hexagonal K3Cl2Br in P-6m2
functional: PET-MAD-S 1.6 (machine-learned potential)
cell volume V (6 atoms): 196.7 Å³